DFT results

Co$_4$Ni$_5$ (space group #87) by r2SCAN meta-GGA => mean Bader basin volume (Co) 10.5 Å³, mean Bader basin volume (Ni) 10.9 Å³
CaAuSb (space group #186) by r2SCAN meta-GGA => mean Bader basin volume (Ca) 14.4 Å³, mean Bader basin volume (Au) 29.0 Å³, mean Bader basin volume (Sb) 31.9 Å³
V$_2$MoCr$_3$ (space group #65) by r2SCAN meta-GGA => mean Bader basin volume (V) 11.3 Å³, mean Bader basin volume (Mo) 16.7 Å³, mean Bader basin volume (Cr) 13.0 Å³
Sb$_{17}$S$_{27}$ (space group #1) by r2SCAN+rVV10 => mean Bader basin volume (Sb) 21.1 Å³, mean Bader basin volume (S) 27.0 Å³
Ti3MoPt (space group Cmcm) by r2SCAN meta-GGA => mean Bader basin volume (Ti) 11.3 Å³, mean Bader basin volume (Mo) 19.9 Å³, mean Bader basin volume (Pt) 24.0 Å³
Sr2Ag2In (space group P4/mbm) by r2SCAN meta-GGA => mean Bader basin volume (Sr) 20.8 Å³, mean Bader basin volume (Ag) 31.7 Å³, mean Bader basin volume (In) 39.3 Å³
Cu$_3$WO$_6$ (space group #205) by r2SCAN+U => mean Bader basin volume (Cu) 10.6 Å³, mean Bader basin volume (W) 8.8 Å³, mean Bader basin volume (O) 12.4 Å³
CaNiRhGa2 (space group I-4m2) by r2SCAN meta-GGA => mean Bader basin volume (Ca) 13.6 Å³, mean Bader basin volume (Ni) 15.8 Å³, mean Bader basin volume (Rh) 21.2 Å³, mean Bader basin volume (Ga) 17.9 Å³
Ag$_2$Al$_2$TeSe$_3$ (space group #5) by r2SCAN+rVV10 => mean Bader basin volume (Ag) 23.5 Å³, mean Bader basin volume (Al) 6.7 Å³, mean Bader basin volume (Te) 41.9 Å³, mean Bader basin volume (Se) 34.4 Å³
Sr$_6$TeSe$_2$S$_3$ (space group #12) by r2SCAN+rVV10 => mean Bader basin volume (Sr) 19.4 Å³, mean Bader basin volume (Te) 47.5 Å³, mean Bader basin volume (Se) 41.2 Å³, mean Bader basin volume (S) 37.2 Å³
Pd$_2$AgBi (space group #123) by r2SCAN meta-GGA => mean Bader basin volume (Pd) 17.9 Å³, mean Bader basin volume (Ag) 17.0 Å³, mean Bader basin volume (Bi) 20.5 Å³
AgMnPO4 (space group P-1) by r2SCAN+U => mean Bader basin volume (Ag) 18.5 Å³, mean Bader basin volume (Mn) 10.5 Å³, mean Bader basin volume (P) 2.8 Å³, mean Bader basin volume (O) 13.6 Å³
Cs$_2$PoBr$_4$Cl$_2$ (space group #139) by r2SCAN+rVV10 => mean Bader basin volume (Cs) 38.2 Å³, mean Bader basin volume (Po) 19.6 Å³, mean Bader basin volume (Br) 38.0 Å³, mean Bader basin volume (Cl) 33.5 Å³
VMnRu2 (space group P4/mmm) by r2SCAN meta-GGA => mean Bader basin volume (V) 9.0 Å³, mean Bader basin volume (Mn) 10.6 Å³, mean Bader basin volume (Ru) 17.3 Å³
Ti$_4$RhIr (space group #123) by r2SCAN meta-GGA => mean Bader basin volume (Rh) 21.1 Å³, mean Bader basin volume (Ir) 22.4 Å³
KRa$_2$ReO$_6$ (space group #14) by r2SCAN meta-GGA => mean Bader basin volume (K) 16.2 Å³, mean Bader basin volume (Ra) 27.7 Å³, mean Bader basin volume (Re) 8.5 Å³, mean Bader basin volume (O) 14.6 Å³
KNa$_2$AgO$_2$ (space group #58) by r2SCAN meta-GGA => mean Bader basin volume (K) 20.3 Å³, mean Bader basin volume (Na) 9.4 Å³, mean Bader basin volume (Ag) 29.3 Å³, mean Bader basin volume (O) 19.6 Å³
Ca$_2$ZnHfS$_5$ (space group #36) by r2SCAN meta-GGA => mean Bader basin volume (Ca) 13.8 Å³, mean Bader basin volume (Zn) 12.4 Å³, mean Bader basin volume (Hf) 12.2 Å³, mean Bader basin volume (S) 28.1 Å³
NaEuGa4 (space group P-6m2) by r2SCAN meta-GGA => mean Bader basin volume (Na) 8.5 Å³, mean Bader basin volume (Eu) 20.1 Å³, mean Bader basin volume (Ga) 24.0 Å³
TaFeNi (space group #74) by r2SCAN meta-GGA => mean Bader basin volume (Ta) 14.8 Å³, mean Bader basin volume (Fe) 11.9 Å³, mean Bader basin volume (Ni) 12.3 Å³
EuAu$_3$(CN)$_6$·3H$_2$O (space group #193) by r2SCAN+rVV10 => mean Bader basin volume (Eu) 15.2 Å³, mean Bader basin volume (Au) 23.4 Å³, mean Bader basin volume (C) 10.8 Å³, mean Bader basin volume (O) 16.8 Å³, mean Bader basin volume (N) 18.5 Å³, mean Bader basin volume (H) 2.0 Å³
Ca$_2$MnIr$_2$ (space group #71) by r2SCAN meta-GGA => mean Bader basin volume (Ca) 13.7 Å³, mean Bader basin volume (Mn) 17.2 Å³, mean Bader basin volume (Ir) 29.4 Å³
Na$_2$TlGdI$_6$ (space group #5) by r2SCAN+rVV10 => mean Bader basin volume (Na) 10.1 Å³, mean Bader basin volume (Tl) 33.1 Å³, mean Bader basin volume (Gd) 18.3 Å³, mean Bader basin volume (I) 54.2 Å³
CoRu (space group #51) by r2SCAN meta-GGA => mean Bader basin volume (Co) 10.2 Å³, mean Bader basin volume (Ru) 14.1 Å³